r²SCAN gives AgSO3F (space group P21) an α$_e$ of 3.76, a binding energy of the electron polaron of 117 meV, a conduction-band polaron mass of 1.3 m0, a Frohlich coupling strength for holes of 12.2 and a mean LO phonon frequency ω$_{LO}$ of 29 meV.
r2SCAN+rVV10 predicts that C30H34 (space group P-1) has a stiffness coefficient c$_{24}$ of -1.6 GPa, a stiffness coefficient c$_{25}$ of 3.3 GPa, a stiffness coefficient c$_{26}$ of 0.9 GPa, a stiffness coefficient c$_{34}$ of -2.0 GPa, a stiffness coefficient c$_{35}$ of 4.4 GPa and a stiffness coefficient c$_{36}$ of -0.4 GPa.
anisotropic Eliashberg theory in r2SCAN predicts that Li$_2$Ta$_3$S$_6$ (space group No. 193) has a T$_c$ (anisotropic Eliashberg, r2SCAN) of 0.6 K.
DFT-LDA predicts that ZrTiN$_2$O (space group No. 42) has a mixing energy relative to Zr$_2$N$_2$O and Ti$_2$N$_2$O in the I4/mmm structure of 28.38 meV atom⁻¹.
r²SCAN gives MgNiRh$_4$Al$_2$ (space group No. 123) a ratio of absorption cross-section to particle volume for a small sphere suspended in water at wavelengths of 400 to 700 nm of 15 μm²/μm³ and a ratio of absorption cross-section to particle volume for a small sphere suspended in water at wavelengths of 700 to 1350 nm of 4.0 μm²/μm³.
r2SCAN+rVV10 gives CsAlSi (space group No. 129) a ħω_p of 2.06 eV, a root-mean-square Fermi velocity of 5.20 ×10⁵ m/s, a ρ$_{0λ}$ product of 67.4 ×10⁻¹⁶ Ω m², a min. plasma freq. of 0.35 eV, a highest plasma frequency ω$_p$ in any direction of 2.51 eV and a resistivity × MFP along the best axis of 45.6 ×10⁻¹⁶ Ω m².
r²SCAN gives Sr$_2$MgPt$_2$Sn$_3$ (space group No. 8) a stiffness coefficient c$_{11}$ of 76.7 GPa, a stiffness coefficient c$_{12}$ of 36.9 GPa, a stiffness coefficient c$_{13}$ of 26.4 GPa, a stiffness coefficient c$_{22}$ of 125 GPa, a stiffness coefficient c$_{23}$ of 64.7 GPa and a stiffness coefficient c$_{33}$ of 99.1 GPa.
r2SCAN shifted to the HSE06 gap predicts that Sr$_3$MoN$_4$ (space group No. 61) has a direct absorption edge (α = 1 μm⁻¹) of 3.38 eV, a calculated excess of the optical onset over the energy gap of 0.12 eV, a direct absorption edge (α = 10 μm⁻¹) of 3.59 eV, a direct absorption coefficient at 589 nm of 0.00 per μm and a η$_{max}$ of an ideal 0.5 μm thick solar cell (direct transitions only) of 1.9 %.